Ca₂MgO₃ (calcium magnesium oxide) in P-3m1, no. 164, N dopant on an O site, site 2d at 1/3 2/3 0.85, in the growth that favours it most by r2SCAN with HSE06 band edges => E_form (EF at midgap) 1.09 eV
intermetallic TaNiGa in P-62m, no. 189, -1% biaxial strain in the (0001) plane by r2SCAN meta-GGA => electronic density of states near the Fermi level (within about 0.2 eV) 0.386 states/eV per atom, E_strained − E_unstrained 2.013 meV/atom, average in-plane stress (tensile positive) -2.446 GPa